{"formula": "Cu8Ga", "sg": "I4/mmm", "xc": "HSE06", "unit-cell volume [Å³]": 220.8, "number of atoms in the cell": 18}
{"formula": "Sc3Zn4Sn2", "sg": "P-62m", "xc": "HSE06", "volume of the conventional unit cell [Å³]": 173.4, "number of atoms in the cell": 9}